We ran SOGGA11 on RbKNaP [P63mc] (remark: doubtful: it relaxed to a cell whose proportions differ from the given one's by over 8%) and found that its unit cell volume is 318.2 Å³ and its number of formula units Z is 2.
When cubic ZrO2 [Fm-3m] is calculated with PBEsol, the cell volume V (12 atoms) is 129.9 Å³ and the volume per atom is 10.82 Å³.
When Na2GdCl5 [Pnma] is calculated with r2SCAN+rVV10, the unit-cell volume (Z = 4) is 737.0 Å³ and the volume per atom is 23.03 Å³.
When monoclinic SnSi3GeC3 [#8] is calculated with PBEsol, the unit cell volume (Z = 2) is 226.4 Å³.
When orthorhombic Gd2Ni2Sn [#71] is calculated with SevenNet-l3i5 (machine-learned potential), the cell volume V (Z = 2) is 204.4 Å³.
We ran MACE-MPA-0 (machine-learned potential) on La2Mn2CGe2 [C2/m] and found that its unit cell volume (14 atoms) is 267.2 Å³.
We ran SevenNet-l3i5 (machine-learned potential) on cuprite dicopper oxide and found that its conventional cell volume (6 atoms) is 78.39 Å³.
We ran r2SCAN+rVV10 on tetragonal ordered Na0.5Li1.5S [#129] and found that its cell volume V is 388.8 Å³ and its number of atoms in the cell is 24.
When KZnGaAl2P4 [P3m1] is calculated with PBEsol, the unit cell volume (9 atoms) is 191.0 Å³.
We ran PBEsol on La8Sb3As2S3 [C2/m] and found that its unit cell volume (32 atoms) is 929.8 Å³ and its volume per atom is 29.06 Å³.
When rhombohedral CsNa2Bi [#166] is calculated with PBE, the unit cell volume (hexagonal axes, 12 atoms) is 511.1 Å³ and the volume per atom is 42.59 Å³.
When Ca2TiReO6 [Fm-3m] is calculated with PBEsol, the unit cell volume (40 atoms) is 461.3 Å³.
We ran PBE0 on Sr4PBiSe [I4mm] and found that its unit cell volume (14 atoms) is 522.3 Å³ and its volume per atom is 37.31 Å³.
When orthorhombic ordered Sc0.75Al0.25N [#65] is calculated with r2SCAN, the unit cell volume is 171.5 Å³ and the number of atoms in the cell is 16.
We ran PBEsol on orthorhombic YCoSn2 [#63] and found that its conventional cell volume is 320.1 Å³ and its number of atoms in the cell is 16.
When Ag4Cu5O10 [P-1] is calculated with r2SCAN, the cell volume V (19 atoms) is 232.6 Å³.
When orthorhombic ordered Sn0.875Ge0.125O2 [#71] is calculated with r2SCAN, the volume of the conventional unit cell (48 atoms) is 563.0 Å³ and the volume per atom is 11.73 Å³.
We ran PET-MAD-S 1.6 (machine-learned potential) on GaBSb2 [Cm] (remark: doubtful: it relaxed to a cell whose proportions differ from the given one's by over 8%) and found that its unit cell volume is 164.2 Å³ and its number of formula units Z is 2.
When rhombohedral Ca2ZrPbO6 [#146] is calculated with WC, the conventional cell volume (hexagonal axes, 30 atoms) is 413.6 Å³.
When monoclinic TaSn2S6 [#12] is calculated with r2SCAN+D3(BJ), the conventional cell volume (Z = 2) is 402.3 Å³.
We ran PBEsol on trigonal Ti3Nb3Al2C4 [#164] and found that its cell volume (Z = 1) is 153.6 Å³.
When LuNiO2 [P21/m] is calculated with r2SCANh, the volume of the unit cell (8 atoms) is 114.0 Å³ and the volume per atom is 14.25 Å³.
When rhombohedral Ti3N2 [#167] is calculated with HSE06, the cell volume (hexagonal axes, Z = 6) is 328.1 Å³.
We ran rVV10 on hexagonal Ti4AlSiC2 [#187] and found that its unit cell volume (Z = 1) is 108.7 Å³.
When rhombohedral BaCaScNbO6 [#146] is calculated with HSE06, the unit cell volume (hexagonal axes) is 397.4 Å³ and the number of formula units Z is 3.
When La2PtBi2 [P63/mmc] is calculated with PBEsol, the volume of the conventional unit cell is 296.3 Å³ and the number of formula units Z is 2.
When rhombohedral Ga2Al3P4As [#160] is calculated with PET-OMat-S (machine-learned potential), the unit-cell volume (hexagonal axes, 30 atoms) is 641.9 Å³ and the volume per atom is 21.40 Å³.
We ran r2SCAN on monoclinic Ag5SbS4 [#12] and found that its conventional cell volume (Z = 2) is 402.5 Å³.
When monoclinic Bi3SbSe6 [#11] is calculated with MACE-MPA-0 (machine-learned potential), the unit cell volume is 620.4 Å³, the number of atoms in the cell is 20 and the volume per atom is 31.02 Å³.
We ran PET-MAD-S 1.6+D3(BJ) (machine-learned potential) on trigonal In5Ga3Se6S2 [#156] and found that its cell volume V is 427.8 Å³ and its number of formula units Z is 1.
When tetragonal TiCo3 [#139] is calculated with PET-OMat-S (machine-learned potential), the unit cell volume (8 atoms) is 93.17 Å³.
When Lu4CO3 [Cmmm] is calculated with SevenNet-0 (machine-learned potential), the volume of the conventional unit cell (16 atoms) is 216.0 Å³ and the volume per atom is 13.50 Å³.